Crystal & Space group & System & Theory & Remark & Calculated minimum direct band gap [eV] & expt. \\
\hline
TaTiLaO$_6$ & P-31c & - & hybrid DFT (HSE06) & - & 5.282 & - \\
Hf2Sn3Se10 & P-3m1 & - & MS-B86bl & - & 1.134 & - \\
ordered CuIn$_{0.5}$Al$_{0.5}$Se$_2$ & I-42m & - & HSE12 & - & 1.554 & - \\
Sc$_2$MgSiO$_6$ & I4/m & - & hybrid DFT (HSE06) & - & 4.610 & - \\
ordered BeCdS$_{0.5}$Te$_{1.5}$ & P-4m2 & - & PBEsol+D3 & - & 0.912 & - \\
stannite ZnAg$_2$GeS$_4$ & - & - & r2SCAN+SOC & - & 0.992 & band gap = 2.5 eV (tetragonal) \\
2H-stannic sulfide & - & uniaxial [1-100] strain of -3%, laterally clamped & DD-PBE0 & - & 2.714 & unstrained SnS2 (CdI2 type (C6), P-3m1): smallest direct gap = 2.88 eV (direct transition, optical absorption) \\
ordered Mg$_{0.25}$Cd$_{0.75}$Te & R3m & - & DD-RSH-CAM & - & 2.012 & - \\
GaBNP & P3m1 & -3.6% biaxial strain in the (0001) plane, other dimensions held & PBE0@PBE & - & 2.138 & - \\
carbon diselenide (CSe$_2$) & P4$_2$/mnm & external pressure of 3 GPa & SCAN+rVV10 & - & 1.791 & - \\
Sn6S5Se & P-3m1 & on the lattice of Pb6S5Se & r2SCAN+SOC & doubtful: the gap is so narrow that the bands may be crossed or inverted & 0.106 & - \\
Cd$_2$Rb$_2$SSe$_2$ (110) surface & C2/m & t$_{film}$ = 8.1 Å & HISS & - & 3.066 & - \\